At the PET-MAD-S 1.6+D3(BJ) (machine-learned potential) level, AlAs shows a unit cell volume of 180.7 Å³, a number of atoms in the cell of 8 and a volume per atom of 22.58 Å³.
At the DFT-PBE level, TaB2 in P63/mmc shows a unit cell volume of 118.0 Å³ and a number of formula units Z of 4.
According to DFT-r2SCAN, FeCo3 in P-3m1 (remark: doubtful) has a unit cell volume of 88.06 Å³, a number of formula units Z of 2 and a volume per atom of 11.01 Å³.
According to HSE12s, WBiO4 in Pnc2 has a unit cell volume (12 atoms) of 176.4 Å³.